crystal & space group & method & result \\
\hline
Pd & Fm$\bar{3}$m, #225 & DFT-PBEsol & cell volume (4 atoms) 58.10 Å³ \\
MoRu3Si2 & P4/mmm & DFT-PBEsol & unit cell volume (6 atoms) 77.70 Å³ \\
Ta$_{2}$WSi$_{6}$ & C222, #21 & DFT-PBEsol & unit cell volume 251.7 Å³; number of formula units Z 2 \\
BiNbS2 & P63/mmc & DFT-r2SCAN & unit cell volume (Z = 2) 174.6 Å³; volume per atom 21.83 Å³ \\
CdZnTe2 & Pna21 & PET-MAD-S 1.6 (machine-learned potential) & volume of the unit cell (16 atoms) 506.8 Å³ \\
TiPdZn$_{2}$ & F$\bar{4}$3m, #216 & PET-MAD-S 1.6 (machine-learned potential) & volume of the conventional unit cell (Z = 4) 231.5 Å³ \\
Sr$_{2}$PdO$_{3}$ & Immm, #71 & DFT-HSE06 & unit-cell volume (Z = 2) 180.1 Å³ \\
MgZnW$_{2}$O$_{8}$ & P2, #3 & DFT-PBEsol & unit-cell volume 131.6 Å³; number of formula units Z 1 \\
Mn2Fe3Sn3 & Pmmm & MACE-MPA-0 (machine-learned potential) & cell volume 125.6 Å³; number of atoms in the cell 8 \\
CoAgRu6 & P2/m & DFT-r2SCAN & unit cell volume 110.3 Å³; number of formula units Z 1 \\
cubic BaTiO$_{3}$ & - & DFT-PBE & unit-cell volume (5 atoms) 65.41 Å³; volume per atom 13.08 Å³ \\
PdGa & P2$_{1}$3, #198 & DFT-r2SCAN & unit-cell volume (Z = 4) 117.9 Å³; volume per atom 14.74 Å³ \\
Zr$_{3}$MoC$_{4}$ & I4/mmm, #139 & DFT-PBEsol & unit cell volume 191.2 Å³; number of atoms in the cell 16; volume per atom 11.95 Å³ \\
Zn$_{7}$O$_{2}$(AsO$_{6}$)(AsO$_{4}$) & Imma, #74 & DFT-r2SCAN & unit cell volume (Z = 4) 896.3 Å³ \\
TiNbAlC & P-3m1 & r2SCAN+SOC & cell volume 113.8 Å³; number of atoms in the cell 8 \\
CO$_{2}$ & Pa$\bar{3}$, #205 & HSE06+D3 & conventional cell volume (Z = 4) 183.0 Å³ \\
ScAlN2 & P4/mmm & DFT (LDA) & volume of the unit cell (4 atoms) 38.64 Å³ \\
TiPtS$_{4}$ & P2/m, #10 & MACE-MPA-0+D3(BJ) (machine-learned potential) & unit cell volume (6 atoms) 112.9 Å³; volume per atom 18.82 Å³ \\
Sr$_{3}$Pm$_{3}$TlSnN$_{2}$ & R$\bar{3}$m, #166 & r2SCAN+rVV10 & volume of the unit cell (hexagonal axes, 30 atoms) 782.7 Å³ \\
TlBeAlO$_{4}$ & Pnma, #62 & DFT-r2SCAN & unit-cell volume 290.4 Å³; number of formula units Z 4 \\
MgBe$_{3}$Ge$_{4}$P$_{8}$ & C2, #5 & DFT (LDA) & volume of the unit cell (Z = 2) 578.1 Å³ \\
Sr$_{2}$Ta$_{2}$O$_{7}$ & Cmc2$_{1}$, #36 & DFT-PBEsol & conventional cell volume 613.2 Å³; number of formula units Z 4 \\
Ge3Si2C & P3m1 & PET-MAD-S 1.6 (machine-learned potential) & unit-cell volume (Z = 1) 107.2 Å³ \\
defect chalcopyrite ZnIn$_{2}$Se$_{4}$ & - & DFT (LDA) & volume of the conventional unit cell (14 atoms) 355.9 Å³ \\
CeVO$_{4}$ & C2/m, #12 & DFT-HSE06 & cell volume V (24 atoms) 367.2 Å³ \\
SrAuAs & P6$_{3}$/mmc, #194 & MACE-MPA-0 (machine-learned potential) & unit cell volume (6 atoms) 152.5 Å³ \\
Sr$_{21}$La$_{6}$O$_{26}$ & Imm2, #44 & DFT-r2SCAN & conventional cell volume 1866 Å³; number of atoms in the cell 106 \\
BiSbSe$_{3}$ & P2$_{1}$/m, #11 & DFT-HSE06 & conventional cell volume 312.7 Å³; number of formula units Z 2 \\
Y$_{2}$ScInN$_{4}$ & Fmmm, #69 & DFT-r2SCAN & unit cell volume 857.0 Å³; number of formula units Z 8 \\
C$_{4}$H$_{4}$O$_{4}$Br$_{2}$ & C2/c, #15 & r2SCAN+D4 & unit cell volume 695.0 Å³; number of atoms in the cell 56 \\
MgC$_{2}$O$_{4}$ & P2$_{1}$/c, #14 & DFT-r2SCAN & cell volume (Z = 2) 141.3 Å³ \\
TiHf2Nb3C3 & R3 & HSE12 & unit cell volume (hexagonal axes) 390.0 Å³; number of formula units Z 3 \\